CsRhH4 (C2/c) | r²SCAN | electron mass (at 13° from the normal to the ab plane) 0.33 m_e | electron mass (along b) 0.97 m_e | electron mass (at 13° from a) 1.6 m_e
BaPt2Bi2 (#139) | r2SCAN+rVV10 | absorption of a small sphere in water (400 to 700 nm) 26 μm²/μm³ | absorption of a small sphere in water (700 to 1350 nm) 5.7 μm²/μm³